Task: estimate the SevenNet-0 (machine-learned potential) result for CdMgAlGa3O8 (R3m).
Answer: unit cell volume (hexagonal axes) 466.7 Å³, number of atoms in the cell 42 and volume per atom 11.11 Å³

Task: estimate the DFT (PBEsol) result for Cd2Zn2SeTe3 (P-4m2).
Answer: unit cell volume 235.4 Å³, number of atoms in the cell 8 and volume per atom 29.42 Å³